{"formula": "tetragonal Ge1 P1 Rh2 Y1", "sg": "I4mm", "xc": "HSE06", "remark": "without LO-TO splitting", "top zone-centre optical mode [cm^-1]": 409}
{"formula": "cubic Zn1 Zr3", "sg": "Pm-3n", "xc": "GGA-PBEsol", "remark": "without LO-TO splitting", "top zone-centre optical mode [cm^-1]": 244}